Calculations on interstitial As in Al2SbAs [I-42d] (in the growth that favours it most) with r²SCAN+rVV10 with HSE06 band edges yield a defect formation energy at the valence band maximum (q = +2) of 2.77 eV, a defect formation energy at the valence band maximum (q = +1) of 2.89 eV, a defect formation energy at the valence band maximum (q = 0) of 3.57 eV and a defect formation energy at the valence band maximum (q = -1) of 4.40 eV.
Calculations on a missing Si atom in AgGeSiP3 [Cm] (in the growth that favours it most) with r²SCAN with HSE06 band edges yield a defect formation energy at the valence band maximum (q = 0) of 0.64 eV, a defect formation energy at the valence band maximum (q = -1) of 0.68 eV, a defect formation energy at the valence band maximum (q = -2) of 0.86 eV and a defect formation energy at the valence band maximum (q = -3) of 1.70 eV.
Calculations on a vanadium-for-Rh substitution in TaRhSr2O6 [I4/m] (in the growth that favours it most) with r²SCAN with HSE06 band edges yield a defect formation energy at the valence band maximum (q = +1) of -0.22 eV, a defect formation energy at the valence band maximum (q = 0) of 1.52 eV and a defect formation energy at the valence band maximum (q = -1) of 4.12 eV.
With r²SCAN+rVV10 with HSE06 band edges, we obtain for Pm on Sb's site in GeSb2Te4 [R3m] (site 3a at 0 0 0.48, in the growth that favours it most) a defect formation energy at the valence band maximum (q = 0) of 0.56 eV.
With r²SCAN+rVV10 with HSE06 band edges, we obtain for a N-for-Te substitution in MoTe2 (molybdenum ditelluride) [P-6m2] (site 2h at 1/3 2/3 0.08, in the growth that favours it most) a defect formation energy at the valence band maximum (q = +1) of 1.52 eV, a defect formation energy at the valence band maximum (q = 0) of 1.69 eV and a defect formation energy at the valence band maximum (q = -1) of 2.43 eV.
With r²SCAN+rVV10 with HSE06 band edges, we obtain for Se on Cd's site in CdZnSe2 [P3m1] (in the growth that favours it most) (remark: further charges may be stable) a defect formation energy at the valence band maximum (q = +2) of 0.73 eV, a defect formation energy at the valence band maximum (q = +1) of 0.94 eV, a defect formation energy at the valence band maximum (q = 0) of 1.47 eV, a defect formation energy at the valence band maximum (q = -1) of 2.87 eV and a defect formation energy at the valence band maximum (q = -2) of 4.17 eV.
Calculations on an O-for-Se substitution in alpha-bismuth(III) selenide (site 6c at 0 0 0.21, in the growth that favours it most) with r²SCAN+rVV10 with HSE06 band edges yield a defect formation energy at the valence band maximum (q = +4) of 1.69 eV.
Calculations on a C-for-O substitution in Ca4P6O19 [P-1] (site 2i at 0.39 0.73 0.72, in the growth that favours it most) with r²SCAN with HSE06 band edges yield a defect formation energy at the valence band maximum (q = +1) of 1.19 eV, a defect formation energy at the valence band maximum (q = 0) of 3.82 eV, a defect formation energy at the valence band maximum (q = -1) of 6.80 eV and a defect formation energy at the valence band maximum (q = -2) of 11.30 eV.
With r²SCAN with HSE06 band edges, we obtain for Er on La's site in La2SnS5 [Pbam] (in the growth that favours it most) a defect formation energy at the valence band maximum (q = +2) of 1.29 eV and a defect formation energy at the valence band maximum (q = 0) of 0.44 eV.
Calculations on a Sb-for-Zr substitution in ferroelectric orthorhombic zirconium dioxide (in the growth that favours it most) with r²SCAN with HSE06 band edges yield a defect formation energy at the valence band maximum (q = +1) of -2.20 eV, a defect formation energy at the valence band maximum (q = 0) of 1.27 eV and a defect formation energy at the valence band maximum (q = -1) of 4.20 eV.
With r²SCAN+rVV10 with HSE06 band edges, we obtain for a Cl-for-S substitution in cinnabar (mercury sulfide) (in the growth that favours it most) a defect formation energy at the valence band maximum (q = +1) of -0.57 eV, a defect formation energy at the valence band maximum (q = 0) of 1.55 eV and a defect formation energy at the valence band maximum (q = -1) of 2.90 eV.
With r²SCAN with HSE06 band edges, we obtain for a Mn-for-Cd substitution in BeCdS2 [Pna21] (in the growth that favours it most) (remark: further charges may be stable) a defect formation energy at the valence band maximum (q = -1) of 3.77 eV.